When intermetallic Mg₂La₃Ga (#65) is calculated with SevenNet-l3i5 (machine-learned potential), the modulus of rigidity (Hill average) is 9.11 GPa, the E_VRH is 25.31 GPa, the maximum zone-centre vibrational frequency of the computational cell is 168.4 cm⁻¹, the Hill-averaged Poisson ratio is 0.390, the longitudinal sound velocity v_l (polycrystalline) is 3.184 km/s and the isotropic aggregate V_S is 1.354 km/s.
We ran r2SCAN+rVV10 on SrCaMgSbP (#36) and found that its elastic constant C11 is 98.9 GPa, its elastic constant C12 is 32.0 GPa, its elastic constant C13 is 30.3 GPa, its elastic constant C22 is 70.4 GPa, its elastic constant C23 is 24.1 GPa and its elastic constant C33 is 64.9 GPa.
We ran r2SCAN on intermetallic FeRhAu (#63) and found that its Bader volume averaged over Fe sites is 10.1 Å3, its Bader volume averaged over Rh sites is 16.2 Å3 and its Bader volume averaged over Au sites is 18.0 Å3.
When Zn2Cr5(PO4)6 (P-1) is calculated with r2SCAN+U shifted to the HSE06 gap, the refractive index n (λ → ∞) is 1.80, the electronic part of the relative permittivity (ε_el) is 3.23, the 589 nm refractive index is 1.83, the long-wavelength birefringence is 0.035, the refractive-index anisotropy at 589 nm is 0.036 and the direct optical absorption onset E_onset at 1 μm⁻¹ is 2.89 eV.
When CB electrons in CdZn₄Se₄S (#44) is calculated with r2SCAN with spin–orbit coupling, the thermoelectric power at room temperature and a carrier density of 1e+18 cm⁻³ is -238 μV/K, the thermoelectric power at room temperature and a carrier density of 1e+19 cm⁻³ is -85 μV/K and the thermoelectric power at room temperature and a carrier density of 1e+20 cm⁻³ is -23 μV/K.
When vanadium(III) oxide chloride (#59) (calculated at 300 K) is calculated with r2SCAN+U+rVV10, the phonon thermal conductivity along the a axis is 23 W/(m K), the lattice thermal conductivity along [010] is 20 W/(m K) and the lattice thermal conductivity along [001] is 1.5 W/(m K).
We ran r2SCAN on Sc5HfN5 (C2/m) and found that its volumetric mass density is 5.71 g cm⁻³, its energy relative to competing phases is 28 meV per atom, its E_coh is 6.56 eV/atom and its DOS at the Fermi level is 0.28 per eV per atom.
When intermetallic Y₃Mn₂Ni₇ (#166) is calculated with r2SCAN, the worst-axis ρ_0λ is 28.1 ×10⁻¹⁶ Ω m².
We ran r2SCAN+rVV10 on C18H12Br5Fe2N6S6 (R3) and found that its energy above the ground-state hull is 238 meV per atom, its E_coh is 4.79 eV/atom and its volumetric mass density is 2.31 g cm⁻³.
When Y₈PtP₃Te₄ (#166) is calculated with PET-OMAD-S (machine-learned potential), the modulus of rigidity (Hill average) is 40.97 GPa, the E_VRH is 103.5 GPa, the stiffness matrix element C11 is 124.8 GPa, the stiffness matrix element C12 is 37.91 GPa, the stiffness matrix element C13 is 54.42 GPa and the stiffness matrix element C33 is 113.8 GPa.
When Ba₂UCmO₆ (#225) is calculated with r2SCAN+U, the Cm 6d PDOS per atom integrated over occupied states is 1.3, the centre of the filled Cm 6d band with respect to the valence band maximum is -3.72 eV, the Cm 5f PDOS per atom integrated over occupied states is 7.1, the centre of the filled Cm 5f band with respect to the valence band maximum is -1.00 eV, the 2p orbital population per O atom (occupied states) is 4.8 and the O 2p-band center vs. VBM (occupied states) is -3.12 eV.
When CsK₂BiF₆ (cesium potassium bismuth fluoride) (#146) (at the lattice parameters of CsRb₂BiF₆) is calculated with PET-MAD-S 1.6 (machine-learned potential), the lowest q = 0 optical phonon frequency ν_opt (minus sign if imaginary) is 48.87 cm⁻¹.
When Na₂TeF₆ (#162) is calculated with r2SCAN with spin–orbit coupling, the spin splitting ΔE_VB is 0.00 meV, the spin-splitting parameter α of the valence band is 0.00 eV Å, the spin splitting of the conduction band is 0.00 meV and the linear spin-splitting coefficient of the conduction band is 0.00 eV Å.
When ruthenium(VIII) oxide (#15) (-0.75% [100] uniaxial strain) is calculated with r2SCAN+D3(BJ), the absorption edge at α = 10 μm⁻¹ is 2.796 eV, the spectral reflectance at 589 nm is 23.34 %, the 589 nm refractive index is 2.869, the extinction coefficient κ (λ = 589 nm) is 0.000, the 193 nm refractive index is 1.756 and the extinction coefficient κ (λ = 193 nm) is 1.476.
When intermetallic Zr₃Co (#62) is calculated with r2SCAN, the Zr 4d partial density of states at the Fermi level per eV per Zr atom is 1.12 and the Co 3d partial density of states at the Fermi level per eV per Co atom is 0.67.
We ran r2SCAN on Zr₃NbN₄ (zirconium niobium nitride) (#166) and found that its DOS within ~0.2 eV of E_F is 0.365 states/eV per atom.